First-principles data

Q: What does r2SCAN give for V9S8 (P1) (remark: without LO-TO splitting)?
A: The highest zone-center phonon frequency is 398 cm⁻¹.

Q: What does SevenNet-0 (machine-learned potential) give for Co2Ni3Ag (P4/mmm) (biaxially strained by -1.5% in the (001) plane) (remark: without LO-TO splitting)?
A: The highest zone-center phonon frequency is 272 cm⁻¹.

Q: What does r2SCAN+rVV10 give for YbAl2Cl8 (I41/acd) (remark: has imaginary modes; without LO-TO splitting)?
A: The highest zone-center phonon frequency is 555 cm⁻¹.

Task: estimate the r2SCAN+U result for Bi2CoRuO8 (Cmmm) (remark: without LO-TO splitting).
Answer: highest zone-center phonon frequency 643 cm⁻¹

Q: What does r2SCAN+U give for Ca3Mn2O8 (R-3m) (remark: has imaginary modes; without LO-TO splitting)?
A: The highest zone-center phonon frequency is 903 cm⁻¹.

Task: estimate the PET-OMAD-S+D3(BJ) (machine-learned potential) result for HfZrPtS6 (P3m1) (remark: without LO-TO splitting).
Answer: highest zone-center phonon frequency 360 cm⁻¹

Q: What does PBEsol give for BaOsF6 (R-3m) (remark: without LO-TO splitting)?
A: The highest zone-center phonon frequency is 621 cm⁻¹.

Q: What does r2SCAN+rVV10 give for AlCl4 (C2/m) (remark: without LO-TO splitting)?
A: The highest zone-center phonon frequency is 549 cm⁻¹.

Q: What does r2SCAN+U give for La4CoO8 (C2/c) (remark: has imaginary modes; without LO-TO splitting)?
A: The highest zone-center phonon frequency is 666 cm⁻¹.

Q: What does PBEsol give for Ti3Zn2In (P4/mmm) (remark: without LO-TO splitting)?
A: The highest zone-center phonon frequency is 248 cm⁻¹.

Q: What does r2SCAN give for Hf3GeO8 (Pmmm) (remark: doubtful: two programs disagree under PBEsol; without LO-TO splitting)?
A: The highest zone-center phonon frequency is 860 cm⁻¹.

Q: What does r2SCAN give for ZnCo2Te4 (Fd-3m) (remark: without LO-TO splitting)?
A: The highest zone-center phonon frequency is 263 cm⁻¹.

Task: estimate the r2SCAN+U result for FeSO4·2H2O (Pccn) (remark: has imaginary modes; without LO-TO splitting).
Answer: highest zone-center phonon frequency 3769 cm⁻¹

Task: estimate the PBEsol result for Zr2Mo2C3Si (Imm2) (remark: without LO-TO splitting).
Answer: highest zone-center phonon frequency 608 cm⁻¹

Task: estimate the rVV10 result for strontium subnitride (R-3m) (cell parameters taken from Ca2N) (remark: without LO-TO splitting).
Answer: highest zone-center phonon frequency 421 cm⁻¹

Q: What does r2SCAN give for AgTlI4 (I-4) (pressure: 3 GPa) (remark: without LO-TO splitting)?
A: The highest zone-center phonon frequency is 152 cm⁻¹.